Calculated properties

* NaRaP (Pnma, orthorhombic): the relaxation of a second structure type (r²SCAN) calculated Eg^KS(half-Heusler) − Eg^KS(initial phase) -0.55 eV, relative change in volume on going to the half-Heusler phase 17.3 %